Computed values

- PtS2 (space group P-3m1): AMSET without the carriers' screening of phonons (r2SCAN's bands fitted to HSE06's, with spin-orbit coupling) AMSET thermopower at n = 10¹⁹ cm⁻³ and T = 300 K -380 μV K⁻¹, Fröhlich scattering rate for electrons in the pristine material at room temperature 3.3 per ps, polar optical phonon (POP) fraction of intrinsic electron scattering at room temperature 68 %
- Al6P5As (space group C222), +2.4% uniaxial strain along [010]: DFT (r2SCAN) cell length a 5.464 Å, b 16.91 Å, unit-cell parameter c 5.464 Å, density ρ 2.577 g/cm³, nearest-neighbor distance averaged over all atoms 2.385 Å, shortest Al–X distance (X in the first shell) 2.379 Å
- ordered Ba0.5Ca0.5Al4 (space group P4/mmm), (113) surface plane: DFT (r2SCAN) surface energy γ 0.87 J m⁻²
- Mo2Cs3Cl9 (space group P63/mmc): r2SCAN+U+rVV10 √⟨u²⟩ per Cartesian component for Cs at 0 K 0.050 Å, √⟨u²⟩ per Cartesian component for Mo at 0 K 0.042 Å, √⟨u²⟩ per Cartesian component for Cl at 0 K 0.062 Å